Bi2Hg3S2Cl8 (C2/m, #12)
functional: rVV10
unit cell volume (30 atoms): 822.0 Å³
volume per atom: 27.40 Å³